Computed values

Formula	Space group	Functional	Remark	Result
LaYO3 (lanthanum yttrium oxide)	R-3, #148	DFT (PBEsol)	-	cell volume V (hexagonal axes) 469.6 Å³; number of formula units Z 6; volume per atom 15.65 Å³
AuZn intermetallic	P6_3/mmc, #194	SevenNet-l3i5 (machine-learned potential)	-	cell volume V (Z = 2) 77.28 Å³; volume per atom 19.32 Å³
CaZn4O5 (calcium zinc oxide)	I-4, #82	HSE06 hybrid DFT	-	cell volume V (20 atoms) 256.8 Å³
SrCoRuGe2	I-4m2	HISS	-	volume of the unit cell (10 atoms) 182.0 Å³
Ca2Ag3Au3Ga4 intermetallic	Imm2, #44	DFT-LDA	-	unit cell volume (Z = 2) 442.2 Å³; volume per atom 18.42 Å³
ZrCl4 (zirconium chloride)	P2/c, #13	PBE+D3(BJ)	doubtful	unit cell volume (Z = 2) 275.6 Å³
In8P7Sb	P-4m2	r²SCAN+SOC	-	cell volume V 428.5 Å³; number of atoms in the cell 16; volume per atom 26.78 Å³
AlV2O4	Fd-3m	r2SCAN meta-GGA	-	cell volume V 560.6 Å³; number of formula units Z 8
Li2RuO3 (lithium ruthenium oxide)	Immm, #71	r2SCAN meta-GGA	-	unit cell volume 104.1 Å³; number of atoms in the cell 12; volume per atom 8.674 Å³
ScNi5	P6/mmm	DFT (PBE)	-	unit cell volume 77.38 Å³; number of formula units Z 1; volume per atom 12.90 Å³
CuCdSi3Sb5	P1, #1	r²SCAN+rVV10	-	cell volume V (10 atoms) 275.5 Å³
RuNi3Si2 (ruthenium nickel silicide)	P4mm, #99	MS2	-	unit-cell volume 69.00 Å³; number of atoms in the cell 6